[PBEsol] La2OSe2 (Cmc21, No. 36): unit cell volume (Z = 4) = 485.3 Å³
[rigid-ion Morse (force field)] monoclinic ZrO2 (P21/c): conventional cell volume (Z = 4) = 141.6 Å³
[r2SCAN+rVV10] C6H5Cl2N (P21/c, No. 14): unit-cell volume (56 atoms) = 631.1 Å³
[PBEsol] Ag4SrCS (P-6m2): cell volume (Z = 1) = 142.0 Å³
[r2SCAN] Mg2SiS4 (Pnma, No. 62): unit-cell volume (28 atoms) = 663.0 Å³
[SevenNet-l3i5 (machine-learned potential)] NaUO3 (Pm-3m): unit cell volume = 78.76 Å³, number of formula units Z = 1
[PET-OMat-S (machine-learned potential)] Cd4Se3Te (Pmm2, No. 25): unit cell volume (8 atoms) = 251.4 Å³
[r2SCAN] ZrTi4C5 (C2/m, No. 12): volume of the conventional unit cell = 215.2 Å³, number of formula units Z = 2
[rev-vdW-DF2] In5H9 (I4mm, No. 107): cell volume V (Z = 2) = 464.8 Å³, volume per atom = 16.60 Å³
[r2SCAN] ScZrO2 (R-3m, No. 166): conventional cell volume (hexagonal axes) = 174.7 Å³, number of atoms in the cell = 12, volume per atom = 14.56 Å³
[PET-MAD-S 1.6 (machine-learned potential)] YInN2 (I41/amd, No. 141): cell volume V (Z = 4) = 218.1 Å³, volume per atom = 13.63 Å³
[HSE06] In2SnO5 (Cmcm, No. 63): unit cell volume = 449.9 Å³, number of formula units Z = 4, volume per atom = 14.06 Å³
[r2SCAN] LuRhO3 (R-3, No. 148): unit-cell volume (hexagonal axes) = 361.5 Å³, number of atoms in the cell = 30
[MACE-MPA-0 (a learned potential that was trained on PBE), at its own relaxed structure and not DFT's] CdO (Fm-3m): conventional cell volume (8 atoms) = 108.7 Å³, volume per atom = 13.59 Å³
[PBEsol] Nb3IrSi4 (Pm, No. 6): cell volume = 118.0 Å³, number of atoms in the cell = 8
[LDA] altaite (lead(II) telluride): unit cell volume = 260.7 Å³, number of atoms in the cell = 8
[MACE-MPA-0 (machine-learned potential)] HfPtAg (I4mm, No. 107): unit cell volume = 108.4 Å³, number of atoms in the cell = 6
[r2SCAN] TiV2Mn (Immm): conventional cell volume = 105.4 Å³, number of formula units Z = 2, volume per atom = 13.18 Å³
[PBEsol] Na2Fe2OTe2 (I4/mmm, No. 139): unit cell volume (14 atoms) = 270.7 Å³
[PBE] CaHfO3 (R-3): cell volume (hexagonal axes) = 414.3 Å³, number of formula units Z = 6
[r2SCAN] Cu2CdSiSe4 (I-42m, No. 121): volume of the unit cell = 358.1 Å³, number of formula units Z = 2
[PET-MAD (a learned potential that was trained on r2SCAN), at its own relaxed structure and not DFT's] diantimony pentoxide (Sb2O5) (C2/c, No. 15): volume of the conventional unit cell (Z = 4) = 324.2 Å³
[r2SCAN] CrAlGe (Fdd2): unit cell volume = 353.0 Å³, number of atoms in the cell = 24
[PBEsol] LuNi (Pm-3m): conventional cell volume (Z = 1) = 34.29 Å³
[LAK] VRuFeIn (F-43m, No. 216) (remark: doubtful: a missing or small moment may come from starting with too little spin, or none): unit cell volume (Z = 4) = 233.7 Å³
[r2SCAN] InGa5B2P8 (R3m, No. 160): cell volume (hexagonal axes, 48 atoms) = 898.8 Å³
[PET-OMAD-S (machine-learned potential)] TiTa (Pm-3m, No. 221): unit cell volume (2 atoms) = 33.73 Å³
[AM05] full-Heusler Co2MnSn: unit cell volume = 204.6 Å³, number of atoms in the cell = 16
[BEEF-vdW] VZr2Se3S3 (P1, No. 1): volume of the conventional unit cell (Z = 1) = 220.7 Å³, volume per atom = 24.52 Å³
[r2SCAN] Nb3VSe6 (P6322, No. 182): unit cell volume (20 atoms) = 406.4 Å³
[PBE] rock-salt yttrium mononitride (Fm-3m, No. 225): unit cell volume = 118.0 Å³, number of formula units Z = 4
[BEEF-vdW] BeMgSn2As4 (I-42m, No. 121): volume of the conventional unit cell (Z = 2) = 413.1 Å³